Simulation summary

Crystal; Symmetry; Method; Remark; Result
Sn₆Co₆Mg; P6/mmm; DFT-PBEsol; -; "unit cell volume 202.3 Å³; number of atoms in the cell 13"
Cu₂W₃Ta; Cmmm; DFT (LDA); -; "volume of the unit cell 172.7 Å³; number of formula units Z 2"
rhombohedral B₄C; R3̄m; revPBE; -; unit cell volume (hexagonal axes, 45 atoms) 340.9 Å³
Li3Pd4Be16Al; I-42m; DFT (r2SCAN); -; volume of the conventional unit cell (Z = 2) 459.8 Å³
Sr2Ir2AlSi; P4mm; DFT-PBEsol; -; "unit cell volume (Z = 1) 137.4 Å³; volume per atom 22.90 Å³"
PtPd₂CoS₆; R3̄; HISS; -; "unit cell volume (hexagonal axes) 506.6 Å³; number of atoms in the cell 30; volume per atom 16.89 Å³"
AuPt₄; C2/m; OFR2; -; unit cell volume (Z = 2) 154.9 Å³
ReMnSi; Pnma; DFT (r2SCAN); -; cell volume V (12 atoms) 165.6 Å³
La2Rh3Ge; R-3m; DFT (r2SCAN); -; cell volume V (hexagonal axes, 18 atoms) 341.4 Å³
L10 NiFe; P4/mmm; DFT-PBEsol; -; "unit cell volume (2 atoms) 21.50 Å³; volume per atom 10.75 Å³"
bcc Au; -; DFT (r2SCAN); -; unit-cell volume (2 atoms) 35.83 Å³
TiRbSSe; Pmm2; DFT (LDA); -; cell volume (4 atoms) 118.8 Å³
Al₂Fe; Pnma; DFT (r2SCAN); -; cell volume V (12 atoms) 158.5 Å³
PbAu₄; I4/m; HISS+SOC; doubtful: it relaxed to a cell whose proportions differ from the given one's by over 8%; "unit cell volume 195.9 Å³; number of atoms in the cell 10; volume per atom 19.59 Å³"
HfZrSiGe; Pmmm; DFT-PBE; -; "volume of the unit cell 74.86 Å³; number of formula units Z 1"
Au₆Ca; C2/c; DFT (r2SCAN); -; "volume of the unit cell (Z = 4) 544.9 Å³; volume per atom 19.46 Å³"
Al₂Ir₂FeMnTi₂; P4̄m2; hybrid DFT (HSE06); -; cell volume (Z = 1) 106.2 Å³
Al₅Ni; P3̄m1; EAM (force field); -; "unit cell volume 94.72 Å³; number of atoms in the cell 6"
GaY; Cmcm; DFT (r2SCAN); -; unit cell volume (8 atoms) 191.1 Å³
Rb2Hg4ScAlTe8; P222; vdW-DF2; -; "unit cell volume 679.5 Å³; number of atoms in the cell 16"
CoTaHfSi₂; I4̄m2; DFT (r2SCAN); -; "unit cell volume 156.0 Å³; number of formula units Z 2; volume per atom 15.60 Å³"
Zn2TiGeO6; R3; WC; -; "unit-cell volume (hexagonal axes) 298.6 Å³; number of atoms in the cell 30"
Cd₂LaMg; Fm3̄m; DFT-PBEsol; -; unit cell volume (Z = 4) 394.2 Å³
Al₈PdTi₂; P4/mmm; vdW-DF3-opt2; -; unit cell volume (Z = 1) 176.4 Å³
TlSO₃Cl; P2₁/m; rev-vdW-DF2; -; "unit cell volume 229.7 Å³; number of atoms in the cell 12; volume per atom 19.14 Å³"
AuPtCaSr; F4̄3m; DFT-PBEsol; -; unit cell volume (16 atoms) 372.2 Å³
Ni₂ZrHfSi₄; Pm; PET-OMat-S (machine-learned potential); -; "cell volume 114.7 Å³; number of atoms in the cell 8; volume per atom 14.34 Å³"
zinc-blende ZnS; F4̄3m; DFT-PBEsol; -; "unit cell volume 153.0 Å³; number of atoms in the cell 8"
CoPtNi; P3m1; MACE-MPA-0 (machine-learned potential); -; "cell volume 38.86 Å³; number of formula units Z 1"
wurtz-stannite GaCd₂AgS₄; -; HSE06+D3; -; "volume of the conventional unit cell 363.2 Å³; number of formula units Z 2"
cubic elpasolite VKRb₂F₆; -; DFT-PBEsol; -; "cell volume V (40 atoms) 691.9 Å³; volume per atom 17.30 Å³"
HgPb₂Se₃; Immm; PET-OMat-S (machine-learned potential); -; volume of the unit cell (12 atoms) 338.3 Å³